Calculated properties

## tetragonal Pd$_{2}$CuAu (#123)
r2SCAN meta-GGA results
free-carrier plasma energy without interband screening: 6.36 eV
plasmonic quality factor −ε$_{1}$/ε$_{2}$ at 633 nm: 0.55
absorptance averaged over the solar spectrum in the opaque limit: 32 %
light transmittance τ$_{v}$ of a 10 nm layer: 28 %
width of the energy range where the principal components of Re ε differ in sign: 0.00 eV
⟨ε$_{2}$^inter⟩ (800–2500 nm): 29

## SnGeSi2 (I-42d)
r2SCAN meta-GGA results
vibrational Helmholtz energy A$_{vib}$ at 50 K: 44 meV/atom
vibrational Helmholtz energy A$_{vib}$ at 100 K: 41 meV/atom
vibrational Helmholtz energy A$_{vib}$ at 200 K: 26 meV/atom
vibrational Helmholtz energy A$_{vib}$ at 298 K: 2 meV/atom
vibrational Helmholtz energy A$_{vib}$ at 600 K: -112 meV/atom
vibrational Helmholtz energy A$_{vib}$ at 1000 K: -322 meV/atom

## tetragonal BaO$_{2}$ (#139)
r2SCAN meta-GGA results
calculated density: 5.64 g cm⁻³
energy above the convex hull of competing phases: -191 meV/atom
cohesive energy: 4.64 eV/atom
experiment: density 5.43 g/cm³ (tetragonal)

## TaV2Rh (P42/mmc)
r2SCAN meta-GGA results
Ta 5d PDOS at E$_{F}$ (states/eV/Ta atom): 0.38
V 3d PDOS at E$_{F}$ (states/eV/V atom): 0.70
Rh 4d PDOS at E$_{F}$ (states/eV/Rh atom): 0.28

## Ba6N2Te3 (R-3c)
r²SCAN+rVV10 results
specific heat at constant volume at 298 K: 0.214 kJ/(kg K)

## tetragonal PdNi$_{2}$Ga (#123), ε$_{biax}$ = +0.8% in the (110) plane
AM05 results
volume: 12.3 Å3/atom

## triclinic Mg$_{2}$SnVO$_{6}$ (#1)
r²SCAN+U results
vibrational Helmholtz energy A$_{vib}$ at 50 K: 73 meV/atom
vibrational Helmholtz energy A$_{vib}$ at 100 K: 72 meV/atom
vibrational Helmholtz energy A$_{vib}$ at 200 K: 66 meV/atom
vibrational Helmholtz energy A$_{vib}$ at 298 K: 53 meV/atom
vibrational Helmholtz energy A$_{vib}$ at 600 K: -20 meV/atom
vibrational Helmholtz energy A$_{vib}$ at 1000 K: -173 meV/atom

## tetragonal LaCuGa$_{6}$ (#123)
r2SCAN meta-GGA results
Re(ε) at 633 nm: 0.51
optical dielectric constant (imaginary part, 633 nm): 24

## tetragonal ScTa$_{4}$C$_{4}$ (#87)
r2SCAN meta-GGA results
G-modulus: 171 GPa
elastic modulus: 417 GPa
negative ratio of transverse to axial strain: 0.22
calculated density: 12 g cm⁻³
bulk modulus of elasticity: 244 GPa
universal elastic anisotropy index: 0.20

## a-(In$_{2}$O$_{3}$)$_{0.263}$(Al$_{2}$O$_{3}$)$_{0.197}$(SiO$_{2}$)$_{0.336}$(SnO$_{2}$)$_{0.204}$
r²SCAN+rVV10 results
remark: a learned potential made the glass
mass density (ρ): 4.731 g cm⁻³
Young's modulus E: 96.815 GPa
⟨CN_cation⟩: 4.907
average nearest-neighbor bond length: 1.947 angstrom
energy of formation: -2.409 eV/atom

## orthorhombic Ac$_{2}$ClF$_{5}$ (#71)
r2SCAN meta-GGA results
E$_{hull}$: 51 meV/atom
cohesive energy: 5.84 eV/atom
calculated density: 6.28 g cm⁻³
formation energy per atom including spin-orbit coupling: -4.241 eV/atom

## YCoSi (P4/nmm), neutral Y vacancy, 24-atom cell, from the pure elements
DFT (PBEsol) results
formation enthalpy: 3.33 eV

## orthorhombic K$_{2}$NiTe$_{2}$ (#71)
r²SCAN+rVV10 results
average net Bader charge per K atom: 0.78 e
average net Bader charge per Ni atom: 0.04 e
average net Bader charge per Te atom: -0.79 e

## BaSr2Ge3S9 (P-1)
r²SCAN+rVV10 results
density-of-states mass of conduction electrons: 2.7 m_0
conduction-band effective DOS at 300 K: 1.1e+20 cm⁻³
gap to the next-higher conduction band: 0.01 eV
effective mass (holes): 1.3 m_0
density-of-states mass m$_{d}$* for holes: 3.6 m_0
effective density of states at the valence band edge at 300 K: 1.7e+20 cm⁻³

## orthorhombic Li$_{2}$PtS$_{2}$ (#71)
r²SCAN shifted to the HSE06 gap results
refractive index n along [100] at λ = 589 nm: 3.08
n$_{b}$(589 nm): 2.30
refractive index n in the crystallographic c direction at λ = 589 nm: 2.99

## tetragonal HfZrH$_{4}$ (#123)
LAK results
density of states within about 0.4 eV of the Fermi energy: 0.197 states/eV per atom

## tetragonal La$_{2}$Ag$_{3}$Zn$_{4}$Ga (#115)
r2SCAN meta-GGA results
remark: metallic, and in good metals electrons carry most of the heat
bulk-to-shear modulus ratio: 6.70
longitudinal speed of sound: 3.50 km/s
S-wave velocity V$_{S}$: 1.24 km/s
average elastic wave velocity v$_{m}$: 1.40 km/s
T$_{Debye}$: 152 K
minimum lattice thermal conductivity: 0.44 W m⁻¹ K⁻¹

## monoclinic Ni$_{2}$Ge$_{3}$O$_{8}$ (#12)
r²SCAN+U results
mean atoms-in-molecules (AIM) basin volume for Ni: 9.8 Å³
mean atoms-in-molecules (AIM) basin volume for Ge: 6.1 Å³
mean atoms-in-molecules (AIM) basin volume for O: 11.9 Å³

## rhombohedral Cs$_{3}$Ho$_{2}$Br$_{9}$ (#167)
r²SCAN+rVV10 results
Cs-site V$_{zz}$: -1.52 ×10²¹ V/m²
asymmetry parameter of the electric field gradient at Cs: 0.36
magnitude of e²qQ/h at the Cs site: 0.126 MHz
highest pure quadrupole resonance frequency of cesium: 0.027 MHz

## triclinic AgSO$_{4}$ (#2)
r2SCAN meta-GGA results
C$_{24}$: -6.8 GPa
C$_{25}$: -10.1 GPa
C$_{26}$: 14.0 GPa
C$_{34}$: -24.1 GPa
C$_{35}$: -5.3 GPa
C$_{36}$: 9.2 GPa

## TiS2I2 (C2/m), neutral Ti-on-I antisite, 30-atom cell
r²SCAN+D3(BJ)-ATM results
net spin magnetic moment per cell: 3 Bohr magnetons
highest spin magnetic moment among all atomic sites: 1.228 Bohr magnetons

## tetragonal Rb$_{2}$TlRuCl$_{6}$ (#87)
r²SCAN+rVV10 results
hole effective mass in the ab plane: 8.8 m_0
hole effective mass along c: 3.9 m_0

## cubic Ba$_{2}$HfTiO$_{6}$ (#225)
r²SCAN+U results
ΔH$_{f}$: -3.58 eV/atom

## tetragonal RuSn$_{2}$ (#140)
optB88-vdW results
density of states within about 0.2 eV of the Fermi energy: 0.738 states/eV per atom

## monoclinic Hg$_{2}$GaAl (#12)
HSE06 hybrid DFT results
theoretical energy gap: 0.00 eV

## tetragonal HfTi$_{2}$Ta (#123)
r2SCAN meta-GGA results
remark: The state that began with all its spins parallel has lost its moments, and lies 83 meV per spin above this order in r2SCAN, which is far less than parallel spins do in the model. So its spins don't follow the model, and none of these values can be relied on
mean Ti spin magnetic moment including the spin polarization it induces: 1.94 Bohr magnetons

## rhombohedral YNi$_{4}$ZnAl$_{2}$ (#166)
r2SCAN meta-GGA results
average net Bader charge per Y atom: 1.69 e
average net Bader charge per Ni atom: -1.28 e
average net Bader charge per Zn atom: 0.16 e
average net Bader charge per Al atom: 1.64 e

## tetragonal Ti$_{2}$CrPt$_{2}$CuAl$_{2}$ (#115)
r2SCAN meta-GGA results
density of states at the Fermi energy: 0.35 per eV per atom

## orthorhombic Sc$_{2}$TeSe$_{2}$ (#71), neutral selenium-site vacancy (V$_\text{Se}$), selenium-rich environment
r²SCAN+rVV10 results
unrelaxed formation energy E$_{f}$: 4.35 eV

## triclinic YPSe$_{3}$S (#2), magnesium-on-yttrium substitution (Mg$_\text{Y}$)
r²SCAN+rVV10 with HSE06 band edges results
remark: further charges may be stable
zero-phonon line for electron capture in charge state 0: 1.29 eV
Franck–Condon relaxation energy on electron trapping by the 0 charge state: 0.54 eV
average vibrational quantum for electron capture by a centre of charge 0: 28 meV
configuration-coordinate crossing-point barrier for electron capture by the 0 charge state: 0.26 eV
PL peak position for radiative electron capture by the 0 charge state: 0.75 eV
PL band width W(300 K) for electron capture by the 0 state: 0.41 eV

## monoclinic Pd$_{4}$Cu$_{5}$Au$_{2}$ (#12)
r2SCAN meta-GGA results
N(E$_{F}$) with SOC: 0.34 per eV per atom

## tetragonal Ag$_{2}$AuGeSe$_{4}$ (#82)
r²SCAN+rVV10 results
N(E$_{F}$) with SOC: 0.73 per eV per atom